Calculated properties

Compound	Space group	Functional	Result
monoclinic Ca₂(SO₄)(OH)₂	C2/c	r2SCAN	elastic constant (C44) 25.8 GPa; elastic constant (C55) 21.3 GPa; elastic constant (C66) 34.4 GPa; elastic constant (C15) 4.3 GPa; elastic constant (C25) -7.2 GPa; elastic constant (C35) 8.5 GPa
Rb2Cd(SeO3)2	R-3m	r2SCAN	elastic constant (C11) 104 GPa; elastic constant (C12) 43.4 GPa; elastic constant (C13) 24.6 GPa; elastic constant (C33) 66.7 GPa; elastic constant (C44) 14.6 GPa; elastic constant (C14) -2.6 GPa
triclinic C₆H₉IS₃	P1̄	r²SCAN+rVV10	elastic constant (C44) 5.7 GPa; elastic constant (C55) 2.3 GPa; elastic constant (C66) 10.6 GPa; elastic constant (C14) -0.3 GPa; elastic constant (C15) 0.4 GPa; elastic constant (C16) -3.3 GPa
Ti3Cu2In2	Cmmm	r2SCAN	elastic constant (C11) 193 GPa; elastic constant (C12) 81.0 GPa; elastic constant (C13) 63.4 GPa; elastic constant (C22) 211 GPa; elastic constant (C23) 58.1 GPa; elastic constant (C33) 200 GPa
zircon-type DyAsO₄	-	r2SCAN	elastic constant (C11) 264 GPa; elastic constant (C12) 43.4 GPa; elastic constant (C13) 97.5 GPa; elastic constant (C33) 336 GPa; elastic constant (C44) 67.0 GPa; elastic constant (C66) 20.4 GPa
monoclinic Na₂Ba₂B₁₀O₁₇(OH)₂	C2	r2SCAN	elastic constant (C11) 180 GPa; elastic constant (C12) 44.2 GPa; elastic constant (C13) 53.4 GPa; elastic constant (C22) 186 GPa; elastic constant (C23) 41.0 GPa; elastic constant (C33) 146 GPa
monoclinic Ba₆PS₂I₃	C2/m	r²SCAN+rVV10	elastic constant (C11) 57.8 GPa; elastic constant (C12) 17.9 GPa; elastic constant (C13) 26.9 GPa; elastic constant (C22) 57.6 GPa; elastic constant (C23) 26.8 GPa; elastic constant (C33) 46.5 GPa
monoclinic yttrium silver sulfide Y₆AgS₅	C2/m	r2SCAN	elastic constant (C44) 67.1 GPa; elastic constant (C55) 66.8 GPa; elastic constant (C66) 49.1 GPa; elastic constant (C15) -24.1 GPa; elastic constant (C25) 24.6 GPa; elastic constant (C35) 0.2 GPa
tetragonal MgHf₂Co₂Ir₂Al	P4̄m2	r2SCAN	elastic constant (C11) 297 GPa; elastic constant (C12) 100 GPa; elastic constant (C13) 137 GPa; elastic constant (C33) 257 GPa; elastic constant (C44) 104 GPa; elastic constant (C66) 61.6 GPa
monoclinic Y-Cu-Sn compound Y₃Cu₂Sn₄	C2/m	r2SCAN	elastic constant (C11) 106 GPa; elastic constant (C12) 73.4 GPa; elastic constant (C13) 36.0 GPa; elastic constant (C22) 141 GPa; elastic constant (C23) 39.7 GPa; elastic constant (C33) 162 GPa
monoclinic Ca-Cu-Sn compound Ca₂CuSn₂	C2/m	r2SCAN	elastic constant (C11) 94.0 GPa; elastic constant (C12) 26.2 GPa; elastic constant (C13) 27.4 GPa; elastic constant (C22) 103 GPa; elastic constant (C23) 35.3 GPa; elastic constant (C33) 93.3 GPa
Sr2Au7In	P-4m2	r2SCAN	elastic constant (C11) 76.4 GPa; elastic constant (C12) 68.9 GPa; elastic constant (C13) 78.1 GPa; elastic constant (C33) 133 GPa; elastic constant (C44) 15.9 GPa; elastic constant (C66) 12.5 GPa